First-principles data

| Compound | Space group | Theory | Result |
|---|---|---|---|
| Bi2SrPo4 | R-3m | r²SCAN+rVV10 | cell volume (hexagonal axes, 21 atoms) 794.0 Å³ |
| NbTa2N3 | P-62m | MACE-MPA-0 (machine-learned potential) | cell volume 67.25 Å³; number of formula units Z 1 |
| GaCuLi2 | F-43m | r²SCAN | cell volume (16 atoms) 211.8 Å³ |
| Zr4RhBi2 | I4/mcm | r²SCAN | cell volume 670.3 Å³; number of atoms in the cell 28 |
| Hg4MgS4Se | Imm2 | GGA-PBEsol | cell volume 510.5 Å³; number of formula units Z 2; volume per atom 25.53 Å³ |
| SnIn2Zn2 | P2/m | r²SCAN | cell volume (Z = 1) 112.4 Å³; volume per atom 22.48 Å³ |
| NaLaGa8 | C2/m | PET-OMAD-S (machine-learned potential) | cell volume (20 atoms) 395.2 Å³ |
| L12 ZrIr3 | Pm-3m | rMS-RPBEl | cell volume (Z = 1) 61.13 Å³ |
| BaZnGa3 | I4mm | r²SCAN | cell volume 221.0 Å³; number of formula units Z 2 |
| VGeAs | I4mm | HSE | cell volume (6 atoms) 85.95 Å³ |
| Pb3Se2Te | P31m | GGA-PBEsol | cell volume 447.8 Å³; number of formula units Z 2 |
| ordered Cu2SiS2Te0.5Se0.5 | Cm | GGA-PBEsol | cell volume 453.0 Å³; number of atoms in the cell 24 |
| CaHF | P4222 | PET-OMat-S (machine-learned potential) | cell volume 165.0 Å³; number of atoms in the cell 12 |
| V2HfN3 | P-6m2 | BEEF-vdW | cell volume 116.6 Å³; number of formula units Z 2 |
| In5Ga2AlAs8 | I-4m2 | HSE | cell volume 841.3 Å³; number of formula units Z 2; volume per atom 26.29 Å³ |
| Sc2S3 | C2/m | GGA-PBEsol | cell volume 408.9 Å³; number of atoms in the cell 20; volume per atom 20.45 Å³ |